First-principles data

Formula	Space group	Functional	Formation energy from the elements [eV per atom]
SiSeS	Ima2	DFT-HSE06	-0.65